First-principles data

crystal & symmetry & case & theory & result \\
\hline
CaNi₄O₈ & No. 166 & +0.5% biaxial strain in the (0001) plane & DFT-LDA & computed band gap 0.00 eV \\
Ce2CmO6 & P-3m1 & - & r2SCAN meta-GGA & mean Bader basin volume (Ce) 14.9 Å³; mean Bader basin volume (Cm) 15.0 Å³; mean Bader basin volume (O) 12.5 Å³ \\
SrAg₂Te₂ & No. 15 & - & r2SCAN+rVV10 shifted to the HSE06 gap & refractive index at long wavelengths 2.74; electronic permittivity 7.50; refractive index at 589 nm 3.17; birefringence at long wavelengths 0.312; birefringence at 589 nm 0.573; onset of direct absorption at 1 per μm 2.14 eV \\
ScZr₃F₁₅ & No. 167 & - & r2SCAN meta-GGA & highest polar longitudinal frequency 651 cm-1 \\
SrAu₂Ga₂ & No. 139 & - & r2SCAN meta-GGA & field gradient Vzz (Sr) -1.74 ×10²¹ V/m²; field gradient's asymmetry (Sr) 0.00; quadrupole coupling size (Sr) 12.9 MHz; highest NQR line (Sr) 2.14 MHz; field gradient Vzz (Ga) 0.87 ×10²¹ V/m²; field gradient's asymmetry (Ga) 0.00 \\
Ba₄YAsO₈ & No. 65 & - & HSE06 hybrid DFT & formation energy -2.71 eV/atom \\
SmMoO4Cl & C2/m & - & r2SCAN meta-GGA & electron effective mass 1.50 m_e \\
BaY2ZnO5 & Pnma & - & r2SCAN meta-GGA & isochoric specific heat at 298 K 0.409 J/(g K) \\